[DFT-r2SCAN] Ca2PdAg in P21/m, no. 11: elastic stiffness constant C11 = 71.5 GPa, elastic stiffness constant C12 = 40.4 GPa, elastic stiffness constant C13 = 29.0 GPa, elastic stiffness constant C22 = 72.2 GPa, elastic stiffness constant C23 = 39.4 GPa, elastic stiffness constant C33 = 58.8 GPa
[DFT-r2SCAN] Mg8PdIn2 in I4/mmm, no. 139: elastic stiffness constant C11 = 95.2 GPa, elastic stiffness constant C12 = 19.6 GPa, elastic stiffness constant C13 = 38.4 GPa, elastic stiffness constant C33 = 64.8 GPa, elastic stiffness constant C44 = 35.7 GPa, elastic stiffness constant C66 = 22.4 GPa
[DFT-r2SCAN] CsIn3 in I-4m2: elastic stiffness constant C11 = 55.2 GPa, elastic stiffness constant C12 = 6.8 GPa, elastic stiffness constant C13 = 12.0 GPa, elastic stiffness constant C33 = 56.9 GPa, elastic stiffness constant C44 = 16.0 GPa, elastic stiffness constant C66 = 8.0 GPa
[DFT-r2SCAN] BaLa5In6 in P2/m: elastic stiffness constant C46 = 0.8 GPa